crystal, symmetry, method, result
Sn6C5Ge, "R3, No. 146", PET-MAD-S 1.6 (machine-learned potential), volume of the unit cell (hexagonal axes) 641.0 Å³; number of formula units Z 3
VCoGe, "P63/mmc, No. 194", MACE-MPA-0 (machine-learned potential), volume of the unit cell (6 atoms) 74.22 Å³
K3SbO4, "Imm2, No. 44", DFT (PBEsol), volume of the unit cell (16 atoms) 368.3 Å³
Si2H8N2, "P21/c, No. 14", MACE-MPA-0+D3(BJ) (machine-learned potential), volume of the unit cell 252.9 Å³; number of atoms in the cell 24
Na2Bi2Ga2O7, "P-3, No. 147", DFT (r2SCAN), volume of the unit cell 205.3 Å³; number of atoms in the cell 13
Y5RhIr4, "P4/mmm, No. 123", DFT (r2SCAN), volume of the unit cell 199.5 Å³; number of atoms in the cell 10; volume per atom 19.95 Å³
Ca6ZrS8, "Fm-3m, No. 225", DFT (r2SCAN), volume of the unit cell 1446 Å³; number of formula units Z 4; volume per atom 24.10 Å³
In2GaAl3P6, "P31m, No. 157", DFT (PBEsol), volume of the unit cell 262.9 Å³; number of formula units Z 1